DFT results

r²SCAN+rVV10 gives Cs2AsCl5 (space group I4mm) a magnetization M of 0.0 μB/atom.